Computed values

L12 NbRu3, (110) surface, terminated by a half-occupied layer of Ru over NbRu
functional: r²SCAN
WF: 4.27 eV

Pt5Sr (#191), (20-21) surface
functional: r²SCAN
WF: 4.25 eV

Ru3V (#221), (111) surface
functional: r²SCAN
WF: 4.77 eV

Mg4Pd7Bi (P4/nmm), (001) surface
functional: GGA-PBEsol
WF: 3.68 eV

FeB-type NdPt, (001) surface, terminated by NdPt over NdPt
functional: r²SCAN
WF: 2.92 eV

AlAu2 (#225), (110) surface, 17.0 Å film
functional: LDA
WF: 4.93 eV

Ag2Ga9Mg3 (#71), (121) surface
functional: r²SCAN
WF: 4.15 eV

Au2Cu2Mn4N (#139), (100) surface
functional: r²SCAN
WF: 4.09 eV

Al6Co2Ga3Sr (#191), (10-11) surface, no spin
functional: r²SCAN
WF: 3.69 eV

Nb8Ru (I4/mmm), (101) surface, ending in half a plane of Nb2Ru over 3 Nb
functional: r²SCAN
WF: 3.67 eV

Sr6Al7O16 (I-43d), (110) surface, ending in half a plane of O over Sr2Al, 2 O, Sr, AlO, SrO2, O, Al, Al2O4, Al, O, SrO2, AlO, Sr, 2 O, Sr2Al, 2 O and Sr
functional: r²SCAN
WF: 2.73 eV

GdZnIn (P63/mmc), (0001) surface, ending in Gd over ZnIn
functional: r²SCAN
WF: 2.88 eV